We ran HSE on Ni₂SiO₄ spinel and found that its volume of the unit cell (Z = 8) is 521.0 Å³ and its volume per atom is 9.304 Å³. When Zn3Bi2 (Pn-3m) is calculated with GGA-PBEsol, the unit cell volume (Z = 2) is 268.8 Å³. We ran GGA-PBEsol on monoclinic Zn₅SeS₃Te (Cm) and found that its unit-cell volume is 427.6 Å³ and its number of formula units Z is 2. When orthorhombic ScCoGe (Pnma) is calculated with r²SCAN, the volume of the conventional unit cell is 184.8 Å³ and the number of formula units Z is 4. When trigonal Hf₂CoPdGe₂ (P3m1) is calculated with MACE-MPA-0 (machine-learned potential), the unit cell volume is 99.41 Å³, the number of formula units Z is 1 and the volume per atom is 16.57 Å³. When rhombohedral In₅N₃As₂ (R3m) is calculated with GGA-PBEsol, the volume of the conventional unit cell (hexagonal axes, Z = 3) is 596.0 Å³. When CaFeAmO4 (Cmc21) is calculated with r2SCAN+U, the volume of the conventional unit cell is 358.7 Å³ and the number of atoms in the cell is 28. When WTiS4 (Cm) is calculated with r2SCAN+D3(BJ), the volume of the unit cell is 220.3 Å³, the number of formula units Z is 2 and the volume per atom is 18.36 Å³. We ran LDA on trigonal Pt₃Au₂ (P3̄m1) and found that its unit cell volume (Z = 1) is 77.70 Å³. When tetragonal CoSn₂ (I4/mcm) is calculated with r²SCAN, the cell volume V is 216.1 Å³ and the number of formula units Z is 4. We ran r2SCAN+rVV10 on triclinic Y₂TaTe₅ (P1̄) and found that its volume of the unit cell is 1038 Å³ and its number of atoms in the cell is 32. We ran GGA-PBEsol on AgCu (P4/mmm) and found that its unit cell volume (10 atoms) is 140.0 Å³. When GaGeBi2 (Fm-3m) is calculated with LAK, the conventional cell volume (16 atoms) is 445.6 Å³ and the volume per atom is 27.85 Å³. When Lu2O3 (Cmcm) is calculated with r²SCAN, the cell volume is 252.8 Å³ and the number of formula units Z is 4. We ran r²SCAN on tetragonal LaPdAlN (P4/nmm) and found that its cell volume V (Z = 2) is 139.8 Å³. We ran r2SCAN+SOC on cubic Ta₄Pt₄Al₃In (P4̄3m) and found that its unit cell volume is 224.5 Å³ and its number of formula units Z is 1.